Simulation summary

| Crystal | Space group | Functional | Result |
|---|---|---|---|
| zinc-blende beryllium selenide | - | r2SCAN | conventional cell volume 138.2 Å³; number of formula units Z 4 |
| CdHgTe2 | P-4m2, no. 115 | PBEsol | unit cell volume 137.4 Å³; number of formula units Z 1 |
| Ti3SnC | Pm-3m | PET-OMat-S (machine-learned potential) | volume of the unit cell 76.55 Å³; number of formula units Z 1; volume per atom 15.31 Å³ |
| double perovskite Cs2TlAgBr6 | - | r²SCAN+D4 | cell volume (Z = 4) 1370 Å³ |
| Ta2MoIn | Fm-3m | r2SCAN | volume of the unit cell 287.3 Å³; number of formula units Z 4 |
| Bi2NiHfO6 | P21/c, no. 14 | r²SCAN+U+rVV10 | unit cell volume 1132 Å³; number of atoms in the cell 80 |
| cubic calcium zirconate | - | PBEsol | unit-cell volume 68.81 Å³; number of atoms in the cell 5; volume per atom 13.76 Å³ |
| Mg2AsBr | R3m, no. 160 | PBE+D3(BJ) | volume of the unit cell (hexagonal axes, Z = 3) 334.8 Å³ |
| NbWMoC3 | Amm2, no. 38 | PET-OMat-S (machine-learned potential) | unit cell volume (12 atoms) 130.6 Å³; volume per atom 10.89 Å³ |
| Ir3AuZn4 | I4/mmm, no. 139 | r2SCAN | unit cell volume 222.7 Å³; number of formula units Z 2 |
| MgB2GeO6 | R-3, no. 148 | r2SCAN | unit cell volume (hexagonal axes) 260.5 Å³; number of formula units Z 3 |
| Mo2CrN3 | R-3c, no. 167 | MACE-MPA-0 (machine-learned potential) | volume of the conventional unit cell (hexagonal axes) 339.8 Å³; number of atoms in the cell 36; volume per atom 9.438 Å³ |
| Sc2HfN2 | Immm, no. 71 | PBEsol | conventional cell volume (10 atoms) 136.4 Å³ |
| Cs2PtTeO6 | P-3m1, no. 164 | r2SCAN | unit cell volume 194.6 Å³; number of formula units Z 1; volume per atom 19.46 Å³ |
| Mg6ZnS7 | R-3m | MACE-MPA-0 (machine-learned potential) | unit-cell volume (hexagonal axes, Z = 3) 738.3 Å³ |
| LiAuF2 | R-3m, no. 166 | r2SCAN | conventional cell volume (hexagonal axes, Z = 3) 142.3 Å³ |
| InAlSeS2 | P61, no. 169 | HSE06 | volume of the unit cell 747.0 Å³; number of formula units Z 6; volume per atom 24.90 Å³ |
| H4NI phase III | - | r²SCAN+D3(BJ) | unit-cell volume (12 atoms) 158.5 Å³; volume per atom 13.21 Å³ |
| CsIO3 (cesium iodate) | I-43m, no. 217 | r²SCAN+rVV10 | unit-cell volume (40 atoms) 788.8 Å³; volume per atom 19.72 Å³ |
| Ag3VO4 (silver orthovanadate) | P-1, no. 2 | PET-OMAD-S (machine-learned potential) | volume of the conventional unit cell 223.3 Å³; number of atoms in the cell 16; volume per atom 13.95 Å³ |
| Na7(HPO4)2(PO4) | Pc, no. 7 | r2SCAN | unit-cell volume 614.4 Å³; number of atoms in the cell 48 |
| AgCuPdSn | Pmm2, no. 25 | PBEsol | cell volume V 127.8 Å³; number of formula units Z 2; volume per atom 15.97 Å³ |
| ordered Si0.5Sn0.5 | P63mc, no. 186 | PBEsol | unit cell volume (8 atoms) 215.2 Å³ |
| NaCu15Zn8Sn8OTe7Se24 | P1, no. 1 | HSEsol | unit-cell volume 1529 Å³; number of atoms in the cell 64; volume per atom 23.89 Å³ |
| CaIr2Al3 | P4/mmm, no. 123 | HISS | unit-cell volume (6 atoms) 97.46 Å³ |
| ThTe2I2 | C2/m, no. 12 | vdW-DF3-opt2 | cell volume V 780.4 Å³; number of atoms in the cell 20 |
| MgNi2Sn | Fm-3m, no. 225 | LDA | conventional cell volume (Z = 4) 219.8 Å³ |
| LiRuAl2 | Fm-3m, no. 225 | r2SCAN | unit cell volume (16 atoms) 214.9 Å³ |
| SnGe5Se5Te | P2/m, no. 10 | PBEsol | volume of the conventional unit cell (Z = 1) 275.2 Å³ |
| Ag2HfSi3O9 | P63/m | HSE06 | cell volume (30 atoms) 392.4 Å³; volume per atom 13.08 Å³ |
| LiAl2PN4 | I-42m, no. 121 | r2SCAN | unit cell volume (Z = 2) 157.1 Å³; volume per atom 9.820 Å³ |
| Sr2La2NiO7 | C2, no. 5 | HSEsol | unit cell volume (24 atoms) 316.1 Å³; volume per atom 13.17 Å³ |